First-principles data

* Sc-Rh-Zn compound ScRhZn2 [Pmmn, No. 59]: r2SCAN meta-GGA elastic constant (C11) 217 GPa, elastic constant (C12) 106 GPa, elastic constant (C13) 73.7 GPa, elastic constant (C22) 169 GPa, elastic constant (C23) 98.9 GPa, elastic constant (C33) 183 GPa